Calculated properties

Compound & Symmetry & System & Method & Remark & Result \\
\hline
Na$_{2}$MgHgF$_{6}$ & #146 & [1$\bar{1}$00] axis strained uniaxially by +1% & evGW0@r2SCAN & - & calculated E$_{g}$ 7.08 eV \\
CdI2-type FeI$_{2}$ & - & - & r2SCAN+D4 & - & atomic volume 32.0 Å³ per atom \\
CaCuP & #194 & free carriers (electrons) & r2SCAN + SOC & The undoped crystal's own electrons and holes change the coefficient by 10 μV/K or more up to 10²⁰ per cm³ at 300 K, up to 10²¹ at 600 K and up to 10²¹ at 900 K, and the second set's often at heavier doping and lower temperature too. Those values, of which some even have their sign reversed, hang on the overlap, and on giving electrons and holes the same relaxation time. r2SCAN can close a real gap. HSE06 gives these bands a gap of 0.40 eV & S at carrier concentration 1e+18 cm⁻³ and T = 600 K 21 μV K⁻¹; S at carrier concentration 1e+19 cm⁻³ and T = 600 K 14 μV K⁻¹; S at carrier concentration 1e+20 cm⁻³ and T = 600 K -49 μV K⁻¹; S at carrier concentration 1e+21 cm⁻³ and T = 600 K -132 μV K⁻¹ \\
Cs$_{2}$Ba$_{3}$Cu$_{2}$Sb$_{2}$S$_{10}$ & #12 & - & r2SCAN+rVV10 & - & average atomic basin volume of cesium from Bader analysis 33.5 Å³; average atomic basin volume of barium from Bader analysis 26.2 Å³; average atomic basin volume of copper from Bader analysis 13.2 Å³; average atomic basin volume of antimony from Bader analysis 24.8 Å³; average atomic basin volume of sulfur from Bader analysis 27.8 Å³ \\
NiIr$_{5}$ & #38 & - & DFT-r2SCAN & - & Ni 3d partial density of states at the Fermi level per eV per Ni atom 1.02; Ir 5d partial density of states at the Fermi level per eV per Ir atom 0.96 \\
ordered V$_{3}$Sn$_{0.5}$Ge$_{0.5}$ & #200 & - & DFT-r2SCAN & - & electronic density of states at the Fermi level N(E$_{F}$) 1.30 per eV per atom \\
CaCdSnO4 & Imma & 119Sn Mössbauer spectrum & DFT-r2SCAN & - & Sn Mössbauer isomer shift with respect to CaSnO$_{3}$ or SnO$_{2}$ 0.25 mm/s; ΔE$_{Q}$(Sn) 0.95 mm/s; V$_{zz}$(Sn) -10.5 ×10²¹ V/m²; η$_{Q}$(Sn) 0.80 \\
AgScS$_{2}$ & #164 & interstitial H (H$_{i}$) & DFT-HSE06 & - & transition level ε(+/−) measured from the VBM 1.48 eV; transition level ε(+/−) measured down from the CBM 0.46 eV \\
KClF$_{6}$ & #148 & - & DFT-r2SCAN & - & G 10 GPa; elastic modulus 26 GPa \\
amorphous Al64Zn36 oxide & - & - & r2SCAN+rVV10 & a learned potential made the glass & harmonic heat capacity at 100 K 0.240 J/(g K); harmonic heat capacity at 150 K 0.373 J/(g K); harmonic heat capacity at 200 K 0.486 J/(g K); harmonic heat capacity at 250 K 0.576 J/(g K); harmonic heat capacity at 300 K 0.647 J/(g K); harmonic heat capacity at 400 K 0.743 J/(g K) \\
ZrVAg & P4/nmm & (110) surface, 8.6 Å film & PET-OMat-S (machine-learned potential) & - & surface energy σ 1.41 J m⁻² \\
Sc$_{3}$Zr$_{3}$IrTe$_{2}$ & #189 & - & DFT-r2SCAN & metallic, and in good metals electrons carry most of the heat & Wiedemann-Franz electronic thermal conductivity κ$_{el}$ at 300 K in PBEsol with spin-orbit coupling 8.1 W m-1 K-1; K/G 1.96; longitudinal sound velocity 4.79 km s⁻¹; transverse speed of sound 2.64 km s⁻¹; v$_{m}$ 2.94 km s⁻¹; Debye temperature 312 K; κ$_{L}$,min 0.71 W m-1 K-1 \\
Ra$_{2}$UPuO$_{6}$ & #225 & - & r2SCAN+U & - & shortest U–O bond length 2.16 Å; shortest Pu–O bond length 2.32 Å; shortest Ra–O bond length 3.17 Å \\
Rh$_{3}$Ni$_{3}$Cu$_{2}$Al$_{8}$ & #123 & - & DFT-PBEsol & - & atomic volume 12.6 Å³ per atom \\
KNpV$_{2}$O$_{8}$ & #12 & - & DFT-HSE06 & - & calculated minimum direct band gap 2.88 eV \\
CuAlTeSe & #24 & - & r2SCAN+rVV10 & - & atomic volume 24.1 Å³ per atom \\
Mg14NiBi & P-6m2 & - & DFT-r2SCAN & - & interband imaginary permittivity ε″ at 3 eV 6.2; interband imaginary permittivity ε″ at 5 eV 1.3 \\
orthorhombic BaNb$_{2}$O$_{6}$ & #20 & at 300 kelvin & DFT-r2SCAN & - & cubic force at classical thermal amplitudes (% of harmonic) 15; percentage share of four-phonon interactions in the scattering of heat-conducting phonons 10; coherence contribution to lattice thermal conductivity in percent 34 \\
Sr2Pd12Cu5 & R-3m & - & DFT-r2SCAN & - & reflectance at 450 nm 50 %; reflectance at 550 nm 51 %; reflectance at 633 nm 55 %; reflectance at 650 nm 56 % \\
Rb$_{2}$CuAuC$_{4}$ & #123 & - & PET-MAD-S 1.6+D3(BJ) (machine-learned potential) & - & single-crystal elastic constant C44 0.85 GPa; ν (Hill average) 0.303 \\
ordered Ga$_{0.2}$Al$_{0.8}$Sb & #119 & - & DFT-r2SCAN & - & lowest ω$_{opt}$(Γ) (< 0 if imaginary) 50.92 1/cm \\
Na$_{3}$Nb$_{2}$BiO$_{9}$ & #164 & - & DFT-PBEsol & - & lowest ω$_{opt}$(Γ) (< 0 if imaginary) -108.2 1/cm; ⟨ε$_{∞}$⟩ 5.633; directionally averaged long-wavelength refractive index 2.373 \\
CaPdSn$_{6}$ & #38 & - & DFT-r2SCAN & - & Drude plasma frequency 5.06 eV; root-mean-square Fermi velocity 7.80 ×10⁵ m/s; ρ$_{0}$ × λ 16.0 ×10⁻¹⁶ Ω m²; smallest intraband plasma frequency 4.12 eV; max. plasma freq. 5.80 eV; ρ × λ (best axis) 12.7 ×10⁻¹⁶ Ω m² \\
Mg$_{2}$CdS$_{3}$ & #43 & Cd-on-S antisite (CdS), 16b position, fractional coordinates 0.0, 0.25, 0.37 & DD-RSH-CAM & further charges may be stable & transition level ε(2+/+) measured from the VBM 3.02 eV; transition level ε(2+/+) measured down from the CBM 1.45 eV; transition level ε(+/0) measured from the VBM 3.37 eV; donor ionization energy (+/0) 1.10 eV; acceptor ionization energy (0/−) 4.28 eV; transition level ε(0/−) measured down from the CBM 0.19 eV \\
P21 Te2O5(001) on Cmc21 Si2N2O(110) & - & - & r2SCAN+rVV10 with HSE06 band edges & - & VBM of Te$_{2}$O$_{5}$ relative to Si$_{2}$N$_{2}$O -0.53 eV; CBM of Te$_{2}$O$_{5}$ relative to Si$_{2}$N$_{2}$O -3.85 eV \\
La$_{6}$Sn$_{2}$C & #225 & - & DFT-r2SCAN & - & Bader partial charge averaged over La sites 0.98 e; Bader partial charge averaged over Sn sites -1.95 e; Bader partial charge averaged over C sites -1.94 e \\
MoAl$_{2}$ & #180 & (0001) slab & DFT-r2SCAN & - & work function φ 4.33 eV \\
NdCrGe$_{3}$ & #194 & - & DFT-r2SCAN & - & Nd c-axis RMS displacement at 298 K 0.100 Å; u$_{rms}$ of Nd perpendicular to c at 298 K 0.091 Å; Cr c-axis RMS displacement at 298 K 0.078 Å; u$_{rms}$ of Cr perpendicular to c at 298 K 0.082 Å; Ge c-axis RMS displacement at 298 K 0.095 Å; u$_{rms}$ of Ge perpendicular to c at 298 K 0.078 Å \\
Rb$_{2}$ZnNp$_{3}$O$_{12}$ & #12 & - & DFT-r2SCAN & - & electron density-of-states effective mass 28 mₑ; N$_{C}$ (300 K) 3.8e+21 cm^-3; separation between the lowest conduction band and the next one of the same spin 0.00 eV; hole density-of-states effective mass 23 mₑ; hole effective density of states (Nv) at 300 K 2.7e+21 cm^-3; spacing between the uppermost valence band and the next one of like spin 0.54 eV \\
ordered MgSe$_{0.5}$S$_{0.5}$ & #122 & - & DFT-HSE06 & - & calculated E$_{g}$ 3.96 eV \\
orthorhombic BiSbSe$_{3}$ & #62 & Ni-for-Sb substitution (NiSb) & r2SCAN+rVV10 with HSE06 band edges & - & free-to-bound emission linewidth at 300 K (electron capture in charge state 0) 0.36 eV \\
NdBi$_{2}$O$_{4}$Br & #123 & O-on-Br antisite (OBr) & r2SCAN with HSE06 band edges & 4f levels left out & transition level ε(+/−) measured from the VBM 0.89 eV; transition level ε(+/−) measured down from the CBM 1.24 eV \\